Simulation summary

Compound  Space group  Case  Functional  Remark  Result
V3(BO3)2  No. 58  temperature: 300  r²SCAN+U  without scattering by spins  maximum directional κL at 300 K from the r2SCAN+U phonon Boltzmann transport equation 18.17 W m⁻¹ K⁻¹; average κL at 300 K without isotope scattering (r2SCAN+U, phonon BTE) 17.42 W m⁻¹ K⁻¹; κL along a at 300 K (BTE, r2SCAN+U) 18.17 W m⁻¹ K⁻¹; b-axis κL at 300 K from the phonon BTE with r2SCAN+U 17.68 W m⁻¹ K⁻¹; lattice thermal conductivity along the c axis at 300 K (BTE, r2SCAN+U) 16.01 W m⁻¹ K⁻¹
Zn2Si  R-3m  -  WC  -  near-Fermi-level density of states (DOS, window half-width ≈ 0.2 eV) 0.315 states/eV per atom
SrMgO4  No. 5  -  AM05  -  computed Eg (direct) 3.460 eV
CsZr2(PO4)3  R-3c  at 600 K  DFT (r2SCAN)  -  size of cubic forces relative to harmonic forces in per cent for classical thermal motion 18; percent of heat-carrying phonon scattering due to four-phonon processes 34; percent of lattice heat conduction due to interband phonon tunneling 53
TaW  No. 65  -  DFT (r2SCAN)  -  superconducting pairing gap 0.088 meV; London length λL 31 nm; SC coherence length (ξ) 1200 nm; electronic heat capacity coefficient renormalised by electron-phonon coupling 5.2 mJ/(K² mol of formula units); total DOS at the Fermi level (both spins) 0.76 per eV per atom; free-carrier plasma frequency 7.8 eV
ScMg2Zr2  I4/mmm  -  DFT (r2SCAN)  -  principal EFG component Vzz at the Sc site 0.50 ×10²¹ V/m²; asymmetry parameter η of the Sc EFG tensor 0.00; magnitude of the Sc quadrupole coupling constant 2.68 MHz; position of the highest-frequency peak in the scandium NQR spectrum 0.573 MHz; principal EFG component Vzz at the Mg site -0.03 ×10²¹ V/m²; principal EFG component Vzz at the Zr site 1.56 ×10²¹ V/m²
In5N3Sb2  No. 160  -  DFT-PBEsol  -  E_form 0.1 eV per atom
YZnGa  No. 186  4 GPa  hybrid DFT (HSE06)  -  lowest optical-branch frequency at the BZ center (negative for an imaginary mode) 121.7 1/cm
Na2LaPuS4  P2/m  -  DFT (r2SCAN)  -  local magnetic moment on Pu 4.74 μ_B
U2Ni2Sn  P4/mbm  -  PBEsol+SOC  -  near-Fermi-level density of states (DOS, window half-width ≈ 0.2 eV) 2.047 states/eV per atom; largest atomic spin magnetic moment 0.673 μ_B; maximum on-site orbital magnetic moment (absolute value) 0.482 μ_B
Sr2Au  Pnma  -  DFT (r2SCAN)  -  Im ε_inter at ħω = 0.5 eV 55; Im ε_inter at ħω = 0.75 eV 32; Im ε_inter at ħω = 1 eV 22; Im ε_inter at ħω = 1.25 eV 22; Im ε_inter at ħω = 1.5 eV 21; Im ε_inter at ħω = 2 eV 11
GaBr2  C2/m  -  r²SCAN+rVV10  -  onset of the high-absorption region (α ≥ 10/μm) 3.299 eV; R at 589 nm 13.79 %; refractive index at 589 nm 2.182; absorption index k at 589 nm 0.000; refractive index at 193 nm 2.119; absorption index k at 193 nm 0.998
Rh2Sn3Pb  No. 42  12 GPa  WC  -  near-Fermi-level density of states (DOS, window half-width ≈ 0.2 eV) 0.376 states/eV per atom
CuMn3Sn2S8  No. 160  -  DFT (r2SCAN)  -  u_rms,∥c(Cu, 298 K) 0.108 angstrom; 298 K rms displacement ⟨u_⊥c²⟩^(1/2) of copper atoms 0.115 angstrom; u_rms,∥c(Mn, 298 K) 0.105 angstrom; 298 K rms displacement ⟨u_⊥c²⟩^(1/2) of manganese atoms 0.111 angstrom; u_rms,∥c(Sn, 298 K) 0.088 angstrom; 298 K rms displacement ⟨u_⊥c²⟩^(1/2) of tin atoms 0.099 angstrom
Cs2Ba2PuO6  No. 12  -  DFT (r2SCAN)  -  mean atomic volume 23 A^3/atom
Lu4Cu4Mn3FeSc4O20  No. 6  -  r²SCAN+U  -  max. atomic moment 3.84 μ_B; saturation magnetisation μ_0M_s 0.00 T; magnetic energy difference ΔE = E_other − EFM (lowest-energy other order) -107 meV per magnetic atom